First-principles data

| Crystal | Space group | Theory | States at the Fermi level [per eV per atom] |
|---|---|---|---|
| ordered TiSe0.5S1.5 | R-3m | r2SCAN+rVV10 | 0.068 |